Formula & Symmetry & Functional & Magnetization M [μB per atom] \\
\hline
MoFr₃S₄ & #59 & r²SCAN+rVV10 & 0.12 \\